DFT results

ZnGa2SnN4 (Pmn21), N vacancy / a hydrogen-like model (on r²SCAN's band mass) (remark: a hydrogen-like estimate) / HSE06 donor ionization energy: 0.02 eV
Ta2W2Ir (I4/mmm) / DFT (LDA) / cell volume per atom: 16.0 Å³/atom
Mg2OSe (Pmmn), Al on Mg's site, site 2b at 0.25 0.75 0.45, in the growth that favours it most / r²SCAN with HSE06 band edges (remark: further charges may be stable) / ΔE_f(q = +1) with the Fermi energy at the VBM: -1.35 eV
ordered Zr₀.₇₅Ti₀.₂₅Fe₂ (R3m, No. 160) / DFT (r2SCAN) / Bader partial charge averaged over Zr sites: 1.34 e / Bader partial charge averaged over Ti sites: 1.20 e / Bader partial charge averaged over Fe sites: -0.65 e
Fm-3m Co2MnSn(100) on Ima2 Ba2In2O5(100) / r²SCAN+rVV10 / shortest interatomic distance across the interface: 1.80 Å
CaMg₂Cu₂Sn₂ (R3̄m, No. 166) / DFT (r2SCAN) / principal component of the electric field gradient at the tin site: 3.85 ×10²¹ V/m² / η_Q(Sn): 0.00
antiperovskite Sr₃SnO (Pm3̄m, No. 221), +0.8% uniaxial strain along [001] / DFT (r2SCAN) / cell volume per atom: 27.4 Å³/atom
ZrRh₂Cu (P4/mmm, No. 123) / DFT (r2SCAN) (remark: metallic, and in good metals electrons carry most of the heat) / electronic thermal conductivity LσT at 300 K (Wiedemann–Franz): 38 W/(m·K) / B/G: 2.31 / longitudinal sound velocity v_L: 5.57 km/s / speed of sound (transverse waves): 2.92 km/s / average elastic wave velocity v_m: 3.27 km/s / θ_Debye: 396 K / κ_min: 1.1 W/(m·K)
Na2GeO2(OH)2·5H2O (P21) / r²SCAN+rVV10 / in-plane electron effective mass: 0.55 m_e / m_e* (DOS): 0.54 m_e / 300 K effective density of conduction-band states N_C: 9.8e+18 cm^-3 / CB1–CB2 separation: 1.56 eV / effective mass of holes: 16 m_e / m_h* (∥ layers): 25 m_e
Sr₂Sn₄Te₅S (C2/m, No. 12) / DFT (r2SCAN) (remark: doubtful) / static refractive index n(0) averaged over directions: 4.388
Co₂NiAl (I4̄m2, No. 119) / DFT (r2SCAN) / magnetic polarization J: 0.99 T / spin polarization of the density of states at the Fermi level: -58 %
C12H12Br2Cl2CuN2 (P-1), +3% biaxial strain in the (001) plane, other dimensions held / r²SCAN+D4 / magnetization M: 0.03 μB per atom